First-principles data

We ran DFT-PBEsol on In2AlAs3 (P-3m1) and found that its volume of the conventional unit cell is 126.8 Å³, its number of atoms in the cell is 6 and its volume per atom is 21.13 Å³. We ran BEEF-vdW on Ni2AcAs2 (I4/mmm) and found that its unit cell volume (10 atoms) is 190.1 Å³ and its volume per atom is 19.01 Å³. When ordered In0.75Ga0.25Se0.75S0.25 (P3m1) is calculated with PET-OMAD-S+D3(BJ) (machine-learned potential), the unit-cell volume (8 atoms) is 203.6 Å³. When low cristobalite (SiO2) is calculated with PBE+D3, the volume of the unit cell is 156.2 Å³, the number of atoms in the cell is 12 and the volume per atom is 13.02 Å³.